Calculated properties

| formula | space group | method | unit cell volume (hexagonal axes) [Å³] | number of formula units Z | volume per atom [Å³] |
|---|---|---|---|---|---|
| rhombohedral SiC | R-3m, rhombohedral | GFN1-xTB (tight binding) | 139.9 | 6 | 11.65 |